Simulation summary

Ba5Zn2(BO3)4F2 (space group C2/c)
functional: r2SCAN
separation between the self-trapped electron level and the bottom of the conduction band: 2.05 eV
self-trapping energy of the electron polaron: 0.25 eV
depth of the small electron polaron state localised on boron: 2.05 eV

MgTeO4 (space group P2/c)
functional: r2SCAN
separation between the self-trapped electron level and the bottom of the conduction band: 1.45 eV
self-trapping energy of the electron polaron: 0.05 eV
depth of the small electron polaron state localised on tellurium: 1.45 eV